Computed values

[vdW-DF-C09] triclinic AgAsCl₄ (space group P1̄, No. 2): volume of the conventional unit cell (6 atoms) = 135.9 Å³
[r²SCAN] orthorhombic CaPd₂Sn (space group Pmmn, No. 59): cell volume = 170.0 Å³, number of formula units Z = 2
[PET-OMat-S (machine-learned potential)] Nb5MnRh4 (space group P4/mmm): unit cell volume = 157.6 Å³, number of formula units Z = 1
[r2SCAN+D3(BJ)] 1T-NbSe2 (space group P-3m1): volume of the unit cell = 65.46 Å³, number of atoms in the cell = 3
[PBEsol] monoclinic rubidium fluorosulfite (space group P2₁/m, No. 11): volume of the unit cell = 191.0 Å³, number of atoms in the cell = 10
[PET-OMAD-S (machine-learned potential)] monoclinic SbInSe₂ (space group Cm, No. 8): unit cell volume = 212.6 Å³, number of atoms in the cell = 8
[r²SCAN] La6Mg5Sn (space group Cmmm): conventional cell volume (Z = 2) = 752.2 Å³
[r2SCAN+U] triclinic Ca₂TiMoO₆ (space group P1̄, No. 2): cell volume (Z = 2) = 231.8 Å³
[r²SCAN] Gd3CNBr (space group P3m1): unit cell volume = 117.0 Å³, number of atoms in the cell = 6
[r2SCAN+rVV10] trigonal Sr₂Bi₂Se₅ (space group P3̄m1, No. 164): volume of the unit cell (Z = 1) = 266.9 Å³
[r2SCAN+rVV10] hexagonal CoPdS₂ (space group P6̄m2, No. 187): unit-cell volume = 60.68 Å³, number of atoms in the cell = 4, volume per atom = 15.17 Å³
[r2SCAN+D4] beta-zirconium nitride chloride: unit-cell volume (hexagonal axes) = 315.2 Å³, number of atoms in the cell = 18